Computed values

According to DFT-PBE, GaScO$_3$ (C2/m, No. 12) has a cell volume V (20 atoms) of 242.6 Å³. According to r2SCAN+U, VZrCsF$_7$ (Cmcm, No. 63) has a unit-cell volume (Z = 4) of 629.2 Å³. At the DFT-r2SCAN level, Cm$_6$NiSi$_2$ (P$\bar{6}$2m, No. 189) shows a volume of the unit cell of 226.3 Å³ and a number of atoms in the cell of 9. According to DFT-r2SCAN, TiVRhGa (F-43m) has a conventional cell volume of 230.6 Å³ and a number of formula units Z of 4. At the PBE+U level, NiSeO4 (Cmcm) shows a volume of the conventional unit cell (24 atoms) of 298.6 Å³ and a volume per atom of 12.44 Å³. At the HSEsol level, GaAlSb2 (R3m) shows a cell volume V (hexagonal axes) of 340.8 Å³ and a number of atoms in the cell of 12. At the DFT-r2SCAN level, NbIn$_2$Ba$_5$O$_{10}$ (P4/mmm, No. 123) shows a unit cell volume (Z = 1) of 307.1 Å³ and a volume per atom of 17.06 Å³. At the r2SCAN+D3(BJ)+SOC level, Rh2O3(II)-type In$_2$O$_3$ shows a conventional cell volume of 244.8 Å³, a number of atoms in the cell of 20 and a volume per atom of 12.24 Å³. According to DFT-r2SCAN, CdGaAsS (R3m) has a unit cell volume (hexagonal axes, Z = 3) of 287.0 Å³. At the DFT-r2SCAN level, LaPdO₃ (R-3c) shows a volume of the unit cell (hexagonal axes) of 385.5 Å³ and a number of atoms in the cell of 30. At the DFT-HSE06 level, Th$_5$Y$_{10}$H$_4$O$_{20}$F$_6$ (C2/m, No. 12) shows a conventional cell volume of 1219 Å³ and a number of formula units Z of 2. At the PET-OMAD-S (machine-learned potential) level, In$_3$Pd$_2$Y (P6/mmm, No. 191) shows a cell volume V of 124.3 Å³ and a number of atoms in the cell of 6. At the DFT-r2SCAN level, AlInZnO$_4$ (Cmcm, No. 63) shows a unit cell volume of 322.3 Å³ and a number of formula units Z of 4. According to MS2, RhAgZnH$_6$ (F$\bar{4}$3m, No. 216) has a unit-cell volume (Z = 4) of 290.9 Å³. According to DFT-HSE06, ZnNd$_2$BaO$_5$ (I4/mcm, No. 140) has a unit cell volume (36 atoms) of 528.5 Å³. At the MACE-MPA-0 (machine-learned potential) level, CrTiSi$_2$ (Imm2, No. 44) shows a conventional cell volume of 104.8 Å³, a number of formula units Z of 2 and a volume per atom of 13.10 Å³.